First-principles data

compound  space group  method  result
monoclinic K3Fe5O10  Cm  r2SCAN+U  cell volume V 483.5 Å³; number of atoms in the cell 36; volume per atom 13.43 Å³
hexagonal PtGe  P6_3/mmc  hybrid DFT (HSE06)  cell volume V (Z = 2) 68.13 Å³
cubic SrTiO3  -  DFT (r2SCAN)  cell volume V (Z = 1) 59.64 Å³; volume per atom 11.93 Å³
cubic KBaBiNbO6  F-43m  DFT (r2SCAN)  cell volume V (Z = 4) 593.6 Å³
orthorhombic Sr4SnAs  Cmcm  DFT (LDA)  cell volume V 795.9 Å³; number of atoms in the cell 24
tetragonal ZrTi2Ga4  I4/mmm  DFT (r2SCAN)  cell volume V 231.6 Å³; number of atoms in the cell 14
rhombohedral GaBi  R-3m  DFT (PBE)  cell volume V (hexagonal axes) 161.4 Å³; number of atoms in the cell 6
MnFe  Pm-3m  DFT (PBEsol)  cell volume V 21.30 Å³; number of atoms in the cell 2
monoclinic KBa5Hf4OsTcO18  P2/m  DFT (r2SCAN)  cell volume V (Z = 1) 418.2 Å³
tetragonal KMnO2  I-42d  DFT (PBE)  cell volume V 250.4 Å³; number of formula units Z 4; volume per atom 15.65 Å³
Ag  Fm-3m  optB86b-vdW  cell volume V 68.45 Å³; number of atoms in the cell 4; volume per atom 17.11 Å³
perovskite CaNbO3  -  DFT (PBEsol)  cell volume V 241.3 Å³; number of atoms in the cell 20